DFT results

Within r2SCAN meta-GGA, Li7Ge2 (space group Cmmm) is found to have a Re εr at 633 nm wavelength of 8.6 and an optical dielectric constant (imaginary part, 633 nm) of 21.
Ir2PdSn4 (space group R-3m) was studied in r2SCAN meta-GGA, where its Re εr at 633 nm wavelength equals -1.9 and its optical dielectric constant (imaginary part, 633 nm) equals 15.
Ni9Sn2Sb (space group P4/mmm) was studied in r2SCAN meta-GGA, where its Re εr at 633 nm wavelength equals -13 and its optical dielectric constant (imaginary part, 633 nm) equals 20.
Within r2SCAN+U, Sr2FeMoO6 (space group C2/m) is found to have a Re εr at 633 nm wavelength of 3.8 and an optical dielectric constant (imaginary part, 633 nm) of 0.39.
Within r2SCAN meta-GGA, Sc4Ru2Zn (space group R-3m) is found to have a Re εr at 633 nm wavelength of -1.4 and an optical dielectric constant (imaginary part, 633 nm) of 24.
BaAg2Zn (space group R3m) was studied in r2SCAN meta-GGA, where its Re εr at 633 nm wavelength equals -9.5 and its optical dielectric constant (imaginary part, 633 nm) equals 9.4.
EuNi2P2 (space group I4/mmm) was studied in r2SCAN meta-GGA, where its Re εr at 633 nm wavelength equals 0.65 and its optical dielectric constant (imaginary part, 633 nm) equals 13.
La2Pd4As3P (space group P-4m2) was studied in r2SCAN meta-GGA, where its Re εr at 633 nm wavelength equals 3.4 and its optical dielectric constant (imaginary part, 633 nm) equals 12.
rhombohedral LaNiO3 was studied in r2SCAN+U, where its Re εr at 633 nm wavelength equals 1.5 and its optical dielectric constant (imaginary part, 633 nm) equals 3.6.
Within r2SCAN meta-GGA, BaPd2Au (space group R-3m) is found to have a Re εr at 633 nm wavelength of 0.30 and an optical dielectric constant (imaginary part, 633 nm) of 8.5.
Ba2RhAg2 (space group C2/m) was studied in r2SCAN meta-GGA, where its Re εr at 633 nm wavelength equals 2.0 and its optical dielectric constant (imaginary part, 633 nm) equals 13.
Ba2Pd3AgSb4 (space group P-4m2) was studied in r2SCAN+rVV10, where its Re εr at 633 nm wavelength equals -4.0 and its optical dielectric constant (imaginary part, 633 nm) equals 7.7.
Within r2SCAN meta-GGA, Mg2Ag3Zn2 (space group C2/m) is found to have a Re εr at 633 nm wavelength of -11 and an optical dielectric constant (imaginary part, 633 nm) of 17.
BaAgIn4 (space group Cmcm) was studied in r2SCAN meta-GGA, where its Re εr at 633 nm wavelength equals -17 and its optical dielectric constant (imaginary part, 633 nm) equals 18.
Within r2SCAN meta-GGA, Y4NSeS2 (space group P2/m) is found to have a Re εr at 633 nm wavelength of -3.4 and an optical dielectric constant (imaginary part, 633 nm) of 7.3.
Sr3Ni3Ga8 (space group Immm) was studied in r2SCAN meta-GGA, where its Re εr at 633 nm wavelength equals -3.1 and its optical dielectric constant (imaginary part, 633 nm) equals 21.
Within r2SCAN meta-GGA, Ti6SnN (space group R-3m) is found to have a Re εr at 633 nm wavelength of 1.8 and an optical dielectric constant (imaginary part, 633 nm) of 33.
Within r2SCAN meta-GGA, La2Rh3CuAl4 (space group P-4m2) is found to have a Re εr at 633 nm wavelength of -4.4 and an optical dielectric constant (imaginary part, 633 nm) of 15.
Within r2SCAN meta-GGA, HfPdCu2 (space group Pmmn) is found to have a Re εr at 633 nm wavelength of 5.9 and an optical dielectric constant (imaginary part, 633 nm) of 16.
Within r2SCAN meta-GGA, NiRh2S2 (space group Ibam) is found to have a Re εr at 633 nm wavelength of -4.2 and an optical dielectric constant (imaginary part, 633 nm) of 35.
Within r2SCAN meta-GGA, Zr2IrCu (space group Fm-3m) is found to have a Re εr at 633 nm wavelength of -5.4 and an optical dielectric constant (imaginary part, 633 nm) of 9.5.
Within r2SCAN meta-GGA, MgPd2In (space group P4/mmm) is found to have a Re εr at 633 nm wavelength of -7.2 and an optical dielectric constant (imaginary part, 633 nm) of 4.9.
Ba2Pd6PtGe (space group C2/m) was studied in r2SCAN meta-GGA, where its Re εr at 633 nm wavelength equals 0.81 and its optical dielectric constant (imaginary part, 633 nm) equals 22.
Within r2SCAN meta-GGA, La2Pd4InGe3 (space group P-4m2) is found to have a Re εr at 633 nm wavelength of -2.9 and an optical dielectric constant (imaginary part, 633 nm) of 14.